At the r²SCAN+rVV10 level, P212121 Rb2S5(001) on F-43m ZnSe(110) shows a work per unit area to separate the interface into two free surfaces of 0.261 J/m2, a shortest interfacial contact distance of 2.40 Å and an interface dipole of -0.897 eV.